Computed values

We ran HSE06 hybrid DFT on GdScCu4 in P21/m (remark: doubtful: it includes the strain energy of another functional's geometry) and found that its ΔE vs. Pmna order is -0.731 meV per atom.